Simulation summary

Task: estimate the mBEEF result for pyrite-type PtO2.
Answer: formation energy -0.55 eV per atom
Experiment gives PtO2 (phase not stated) a formation enthalpy of -134 kJ/mol (298 K).

Q: What does r2SCAN+rVV10 give for PuLaRbBr6 (P-31c)?
A: The nearest neighbours (La–Br) is 2.96 Å, the nearest neighbours (Pu–Br) is 2.98 Å and the nearest neighbours (Rb–Br) is 3.38 Å.

Q: What does hybrid DFT (HSE06) give for Au3Li4F12 (Im-3)?
A: The sizes of the largest moments within atomic spheres (Au) is 0.20 μB.

Q: What does r2SCAN+rVV10 give for In3TbPm2Se6 (C2/m)?
A: The formation energy is -1.49 eV per atom.